Calculated properties

According to r²SCAN, HfZr2SiC4 in P3m1 (-0.75% biaxial strain in the (11-20) plane) (remark: doubtful) has a mean high-frequency relative permittivity of 12.48 and an orientationally averaged refractive index in the long-wavelength limit of 3.533. At the r²SCAN level, WCo5Ir2B2 in C2/m shows a D_calc of 13.52 g/cc, an energy relative to the most stable decomposition products of 122 meV atom⁻¹, a cohesive energy per atom of 5.93 eV atom⁻¹ and a density of states at the Fermi energy of 0.65 per eV per atom. At the r2SCAN+U+rVV10 level, ZnMn3O7·3H2O in R-3, rhombohedral shows a B/G of 1.97, a longitudinal elastic wave velocity (vl) of 6.29 km/s, a shear sound velocity of 3.46 km/s, an average sound speed v_avg of 3.85 km/s, a Debye temperature TD of 566 K and a minimum lattice thermal conductivity κ_min of 1.8 W/m·K. At the r²SCAN level, Rh4CaNaGe4 in P4/mmm, tetragonal shows a real part of the relative permittivity at 633 nm of 1.7 and an imaginary relative permittivity (2nk) at 633 nm of 20. According to r²SCAN, Pu (plutonium) in P21/m, monoclinic has a net magnetic moment μ of 0.00 Bohr magnetons per atom. According to r2SCAN+rVV10, the (100) surface of C3H8Cl5N2NaO2Os in P-1 (ending in H over H, C (out of CHN), N (out of HNClO), Cl, C, HClO (out of HNClO), H, HN (out of CHN), C, NaOs and H, from the bulk band edges) has a surface electron affinity χ of 4.71 eV. According to HSEsol, CoCrTi2 in P4/mmm, tetragonal has a calculated Eg of 0.00 eV. According to r2SCAN+rVV10, Hg2PbSe2 in C2/m, monoclinic has a net magnetic moment μ of 0.00 Bohr magnetons per atom. According to r2SCAN + SOC, holes in C4H18Cl6Hg3N2O2S2 in P-1, triclinic (remark: The holes are so heavy that they may hop rather than move in bands, which the calculation assumes) has a thermoelectric power at 900 K and a carrier density of 1e+18 cm⁻³ of 787 μV/K, a thermoelectric power at 900 K and a carrier density of 1e+19 cm⁻³ of 588 μV/K, a thermoelectric power at 900 K and a carrier density of 1e+20 cm⁻³ of 390 μV/K and a thermoelectric power at 900 K and a carrier density of 1e+21 cm⁻³ of 192 μV/K. At the r2SCAN+rVV10 level, MoTaSe2Te2 in P3m1, trigonal (-1.6% biaxial strain in the (0001) plane) shows a softest optical mode frequency at q = 0 (negative if unstable) of 20.65 cm⁻¹. According to r2SCAN+rVV10, InTl3K2Cl6 in C2/m, monoclinic has a per-atom electron population of the occupied K(3p) states of 6.0, a band center ε_3p − E_VBM of occupied K states of -12.83 eV, a per-atom electron population of the occupied Tl(6s) states of 1.9, a band center ε_6s − E_VBM of occupied Tl states of -4.03 eV, a per-atom electron population of the occupied Tl(6p) states of 0.8 and a per-atom electron population of the occupied In(5s) states of 1.9. At the HSE06 level, BaHfN2 in P4/nmm shows a formation energy of -1.40 eV atom⁻¹. According to r2SCAN+rVV10, SnY2Sb in Cmcm, orthorhombic has an EF-referenced center of mass of the occupied Sb 5s partial DOS of -9.27 eV, a per-atom electron population of the occupied Sb(5p) states of 3.9 and an EF-referenced center of mass of the occupied Sb 5p partial DOS of -2.41 eV. At the BEEF-vdW level, AuCsTe in Cmcm, orthorhombic shows a calculated Eg of 1.69 eV. According to r2SCAN + SOC, holes in BaCa2As2O8 in R-3, rhombohedral (remark: The holes are so heavy that they may hop rather than move in bands, which the calculation assumes) has a thermoelectric power at 600 K and a carrier density of 1e+18 cm⁻³ of 867 μV/K, a thermoelectric power at 600 K and a carrier density of 1e+19 cm⁻³ of 668 μV/K, a thermoelectric power at 600 K and a carrier density of 1e+20 cm⁻³ of 470 μV/K and a thermoelectric power at 600 K and a carrier density of 1e+21 cm⁻³ of 272 μV/K. According to PBE0, KSePS in Cc, monoclinic has a calculated Eg of 3.15 eV. According to r²SCAN, Al2Cs2Sb2O7 in P-3m1, trigonal (at 600 K) has a phononic part of the thermal conductivity of 1.4 W/m·K, a κ_lat without phonon-isotope scattering of 1.4 W/m·K, a lattice thermal conductivity κL for 100 nm grains of 1.2 W/m·K, a thermal diffusivity due to phonons of 0.72 mm²/s, a volumetric heat capacity at constant volume of 1.95 MJ/(m³ K) and a specific-heat-weighted anharmonic phonon linewidth in percent of frequency of 5.7. At the r²SCAN level, Pt2RuSc3 in P-3m1, trigonal shows a Sc–Pt nearest-neighbor distance of 2.76 Å and a Sc–Ru nearest-neighbor distance of 2.81 Å. According to RPA, Cr2N (chromium heminitride) in P-31m, trigonal (on the r2SCAN structure) has a formation energy of -0.37 eV atom⁻¹. Measurements on it find a formation enthalpy of -30 kcal/mol (298.15 K). According to r²SCAN, AlScSr2O5 in Ima2, orthorhombic has a phonon free energy Fph(50 K) of 63 meV atom⁻¹, a phonon free energy Fph(100 K) of 61 meV atom⁻¹, a phonon free energy Fph(200 K) of 51 meV atom⁻¹, a phonon free energy Fph(298 K) of 33 meV atom⁻¹, a phonon free energy Fph(600 K) of -59 meV atom⁻¹ and a phonon free energy Fph(1000 K) of -237 meV atom⁻¹. According to evGW@r2SCAN, Sc2Sb4O8BrCl in I4/mmm, tetragonal has a calculated Eg of 2.25 eV. At the SCAN level, TlLi3 in Fm-3m, cubic shows a DOS within ~0.2 eV of EF of 0.362 states/eV per atom and an average band velocity magnitude at EF of 9.046 10⁵ m/s. At the WC level, V2HfC2 in Immm, orthorhombic shows a formation energy of -0.74 eV atom⁻¹. According to r²SCAN, V4Ta2C3P3 in C2/c, monoclinic has a partial DOS of Ta 5d states at EF per eV and Ta atom of 0.31, a partial DOS of V 3d states at EF per eV and V atom of 0.96, a partial DOS of C 2p states at EF per eV and C atom of 0.075 and a partial DOS of P 3p states at EF per eV and P atom of 0.11.